Computed values

## orthorhombic CdCu2SiS4 (Pmn21, orthorhombic)
PET-OMat-S (machine-learned potential) results
unit cell volume (16 atoms): 312.5 Å³
volume per atom: 19.53 Å³

## triclinic Sn2Bi4Pb5Te13 (P-1, triclinic)
DFT-r2SCAN results
unit cell volume: 865.2 Å³
number of formula units Z: 1

## CdLaYAl (F-43m)
AM05 results
unit cell volume (16 atoms): 417.1 Å³

## rhombohedral PbCaAg2Br6 (R3, rhombohedral)
LC-ωPBE+SOC results
unit cell volume (hexagonal axes, Z = 3): 926.1 Å³